Calculated properties

- CrB-type NiB: r2SCAN+rVV10 volume of the unit cell (8 atoms) 62.80 Å³, volume per atom 7.850 Å³
- Sb<sub>2</sub>Se<sub>3</sub> in Pnnm, #58: PBE+D3(BJ) volume of the unit cell 517.4 Å³, number of atoms in the cell 20
- B1 LuSe: DFT-PBEsol volume of the unit cell (Z = 4) 170.8 Å³
- KLaO<sub>2</sub> (potassium lanthanum oxide) in P6<sub>3</sub>/mmc, #194: r2SCAN+D3(BJ)-ATM volume of the unit cell (8 atoms) 147.7 Å³
- TiN (titanium nitride) in P6<sub>3</sub>/mmc, #194: DFT-HSE06 volume of the unit cell 38.72 Å³, number of formula units Z 2
- Nb<sub>2</sub>MnB<sub>2</sub> (niobium manganese boride) in Immm, #71: DFT-r2SCAN volume of the unit cell 115.8 Å³, number of formula units Z 2
- Li2CaAg2As2 in R-3m: PET-OMAD-S (machine-learned potential) volume of the unit cell (hexagonal axes, 21 atoms) 381.8 Å³, volume per atom 18.18 Å³
- intermetallic NiFe in P-6m2, #187: EAM (force field) volume of the unit cell 22.61 Å³, number of formula units Z 1
- intermetallic ZrZnAlIn in Pmmm, #47: optPBE-vdW volume of the unit cell 75.66 Å³, number of formula units Z 1
- beta-Bi<sub>2</sub>Rh: r2SCAN+D4 volume of the unit cell (Z = 4) 306.6 Å³
- CaAs2 in I4/mmm: r2SCAN+rVV10 volume of the unit cell 143.4 Å³, number of atoms in the cell 6
- PbSnGe<sub>7</sub>Si in Cm, #8: DFT-HSE06 volume of the unit cell (Z = 2) 505.0 Å³
- CaCdZnSi<sub>2</sub> (calcium cadmium zinc silicide) in I-4m2, #119: DFT-PBEsol volume of the unit cell (Z = 2) 193.1 Å³
- Cu2Sb in P4/nmm: r2SCAN+rVV10 volume of the unit cell (6 atoms) 95.40 Å³
- Ni<sub>2</sub>VTe<sub>3</sub> (nickel vanadium telluride) in P6<sub>3</sub>/mmc, #194: r2SCAN+rVV10 volume of the unit cell (12 atoms) 239.3 Å³, volume per atom 19.94 Å³
- InAlSn in P3: DFT-r2SCAN volume of the unit cell 1925 Å³, number of atoms in the cell 72
- α-CdP<sub>2</sub>: DFT-PBEsol volume of the unit cell (Z = 4) 274.4 Å³
- intermetallic VMnIrPt in Pmmm, #47: DFT-r2SCAN (remark: doubtful) volume of the unit cell 56.27 Å³, number of formula units Z 1
- cubic ZrBaO<sub>3</sub>: DFT-PBEsol volume of the unit cell (Z = 1) 73.01 Å³
- In<sub>5</sub>P<sub>3</sub>Bi<sub>2</sub> in I-4m2, #119: DFT-r2SCAN volume of the unit cell 607.4 Å³, number of formula units Z 2
- Cd<sub>5</sub>HgTe<sub>2</sub>Se<sub>4</sub> in C2, #5: r2SCAN+rVV10 volume of the unit cell (24 atoms) 730.3 Å³
- CaMg<sub>2</sub>WO<sub>6</sub> (calcium magnesium tungsten oxide) in P2<sub>1</sub>/c, #14: DFT-r2SCAN volume of the unit cell (20 atoms) 230.7 Å³, volume per atom 11.54 Å³
- MgZn<sub>2</sub>P<sub>2</sub> (magnesium zinc phosphide) in P-3m1, #164: r2SCAN+rVV10 volume of the unit cell (5 atoms) 85.50 Å³
- antiperovskite Ba3SnO in Pm-3m: SevenNet-0 (machine-learned potential) volume of the unit cell (5 atoms) 168.6 Å³, volume per atom 33.72 Å³